Calculated properties

HSE06 + SOC predicts that holes in CaSn2S3 (calcium tin sulfide) (I4/mmm, tetragonal) has a maximum PF/τ at 300 K of 9.4 ×10¹⁰ W/(m K² s), a maximum PF/τ at 600 K of 22 ×10¹⁰ W/(m K² s) and a maximum PF/τ at 900 K of 40 ×10¹⁰ W/(m K² s).
HSE06 + SOC predicts that n-type carriers in La4Ge3 (lanthanum germanide) (I-43d, cubic) has a (PF/τ)_max (600 K, abs(S) ≥ 100 μV/K) of 23 ×10¹⁰ W/(m K² s).
r2SCAN + SOC gives holes in Ba4 O8 Rh1 Sb1 (Cmmm, orthorhombic) (remark: The undoped crystal's own electrons and holes change the coefficient by 10 μV/K or more up to 10¹⁹ per cm³ at 600 K and up to 10²⁰ at 900 K, and the second set's often at heavier doping and lower temperature too. Those values, of which some even have their sign reversed, hang on the gap, and on giving electrons and holes the same relaxation time. r2SCAN usually makes a gap too narrow. HSE06 gives these bands a gap of 1.84 eV) a maximum PF/τ at 300 K of 6.9 ×10¹⁰ W/(m K² s), a maximum PF/τ at 600 K of 11 ×10¹⁰ W/(m K² s) and a maximum PF/τ at 900 K of 11 ×10¹⁰ W/(m K² s).
HSE06 + SOC predicts that n-type carriers in Ba3 N6 Si2 Sr2 (C2/c, monoclinic) has a maximum PF/τ at 300 K of 2.8 ×10¹⁰ W/(m K² s) and a maximum PF/τ at 600 K of 6.7 ×10¹⁰ W/(m K² s).
r2SCAN + SOC predicts that n-type carriers in bismuth metaphosphate (BiP3O9) (P2_1/c, monoclinic) has a maximum PF/τ at 300 K of 9.0 ×10¹⁰ W/(m K² s), a maximum PF/τ at 600 K of 16 ×10¹⁰ W/(m K² s) and a maximum PF/τ at 900 K of 19 ×10¹⁰ W/(m K² s).
DFT-HSE06 gives n-type carriers in TbIr3B2 (terbium iridium boride) (P6/mmm, hexagonal) a maximum PF/τ at 300 K of 1.3 ×10¹⁰ W/(m K² s), a maximum PF/τ at 600 K of 4.2 ×10¹⁰ W/(m K² s) and a maximum PF/τ at 900 K of 8.8 ×10¹⁰ W/(m K² s).
r2SCAN + SOC predicts that n-type carriers in HgSnSe (mercury tin selenide) (P3m1, trigonal) (remark: The undoped crystal's own electrons and holes change the coefficient by 10 μV/K or more up to 10²⁰ per cm³ at 300 K, up to 10²¹ at 600 K and up to 10²¹ at 900 K, and the second set's often at heavier doping and lower temperature too. Those values hang on the overlap, and on giving electrons and holes the same relaxation time. r2SCAN can close a real gap. HSE06 gives these bands no gap) has a maximum PF/τ at 300 K of 11 ×10¹⁰ W/(m K² s), a maximum PF/τ at 600 K of 39 ×10¹⁰ W/(m K² s) and a maximum PF/τ at 900 K of 68 ×10¹⁰ W/(m K² s).
r2SCAN + SOC gives n-type carriers in F5 O1 Sn2 (C2/m, monoclinic) a maximum PF/τ at 300 K of 2.9 ×10¹⁰ W/(m K² s), a maximum PF/τ at 600 K of 8.0 ×10¹⁰ W/(m K² s) and a maximum PF/τ at 900 K of 14 ×10¹⁰ W/(m K² s).